Calculations on the Ta-Nb-In compound Ta4NbIn (C2/m, no. 12) with r²SCAN yield a tantalum 5d occupation number per atom of 3.9, a band center ε_5d − EF of occupied Ta states of -2.07 eV, a niobium 4d occupation number per atom of 4.4, a band center ε_4d − EF of occupied Nb states of -1.92 eV, an indium 5s occupation number per atom of 1.1 and a band center ε_5s − EF of occupied In states of -6.78 eV.
With r²SCAN+rVV10, we obtain for rubidium lithium protactinium telluride (Rb2Li2PaTe4) (C2/m, no. 12) a magnetization M of 0.0 μ_B/atom.
Calculations on the point defect v_K[0] in alpha-KErW2O8 (K-rich) with r²SCAN yield an E_f (unrelaxed) of 6.11 eV and a change in net magnetisation with 4f moments omitted of 0.8 Bohr magnetons.
Calculations on strontium silver zinc fluoride (Sr2AgZnF8) (P-1, no. 2) with HSE06 yield a theoretical minimum direct energy gap of 3.71 eV.
With r²SCAN+U shifted to the HSE06 gap, we obtain for copper manganese iron oxide (CuMnFeO4) (P4122, no. 91) a theoretical onset energy in excess of the band gap Eg of 0.04 eV, a direct absorption edge (α = 10 μm⁻¹) of 1.04 eV, an absorption coefficient at 589 nm from direct transitions of 35 per μm and a theoretical maximum power conversion efficiency of a 0.5 μm thick solar cell from direct absorption of 23.2 %.
Calculations on a neutral C vacancy (next to 6 Ti) in TaTi3C4 (Pm-3m) (32-atom cell) with r²SCAN yield a density of states within about 0.4 eV of the Fermi energy of 0.261 states/eV per atom.
With r²SCAN+U, we obtain for zinc nickel fluoride (ZnNiF4) (Cmmm, no. 65) an average Zn Bader charge of 1.53 e, an average Ni Bader charge of 1.51 e and an average F Bader charge of -0.76 e.
With r²SCAN, we obtain for the Ag-Sn compound Ag4Sn (I4/m, no. 87) an average Ag Bader charge of -0.07 e and an average Sn Bader charge of 0.27 e.
With HSE06, we obtain for C20H10O4 (P-1) a theoretical minimum direct energy gap of 2.73 eV and a theoretical fundamental gap including spin–orbit effects of 2.66 eV.
Calculations on barium gallium antimonide (Ba3Ga2Sb4) (C2/m, no. 12) with r²SCAN+rVV10 yield an αs (opaque sample) of 60 %, a daylight transmittance of a 10 nm film of 34 %, a width of the energy range where the principal components of Re ε differ in sign of 0.00 eV and an interband ε2 averaged over 800–2500 nm of 9.5.
Calculations on Ag2MgGeS2Se2 (Fmm2, no. 42) with B1WC yield a theoretical VBM–CBM gap of 1.4 eV.
With r²SCAN, we obtain for crystalline VN on an a-ZrO2 substrate (remark: a learned potential made the glass) a work function of the separated electrode of 3.331 eV and an unrelaxed Wad of 2.074 J m-2.